formula  space group  system  theory  remark  a-axis lattice thermal conductivity of a single 100 nm grain [W/mK]  single-grain lattice thermal conductivity κl (b axis, 100 nm grain) [W/mK]  lattice thermal conductivity along the c axis within a single 100 nm grain [W/mK]
CdGaON  Pca21  at 600 K  r2SCAN  -  3.5  3.6  4.8
SrAlGeF  P4/nmm  at 300 K  r2SCAN  metallic, and in good metals electrons carry most of the heat; the lattice part leaves out scattering by electrons, so may be too high  6.1  6.1  1.9
CaO2  Immm  at 300 K  r2SCAN  -  7.0  7.8  11
Al2SbTe4  P4/nnc  at 600 K  r2SCAN+rVV10  -  0.54  0.54  0.94
Ba3Nb2MoO9  P-3m1  at 300 K  r2SCAN+U  metallic, and in good metals electrons carry most of the heat; the lattice part leaves out scattering by electrons, so may be too high  5.5  5.5  5.6
Sr2GdO4  Pbam  at 300 K  r2SCAN  -  3.1  3.0  5.1
YAlSe3  Cmc21  at 300 K  r2SCAN+rVV10  -  4.5  0.38  2.3
double perovskite LiNd2OsO6  -  at 600 K  r2SCAN  -  1.7  1.5  1.8
Y2NiTiO6  P21/c  at 300 K  r2SCAN+U  -  3.5  3.5  3.5
K2HgSnSe4  I-42m  at 300 K  r2SCAN+rVV10  -  0.43  0.43  1.1
Li2CoGeS4  Pc  at 300 K  r2SCAN  -  5.6  4.7  4.9
ordered ZnSe0.2S0.8  I-4m2  at 600 K  r2SCAN  -  4.5  4.5  2.9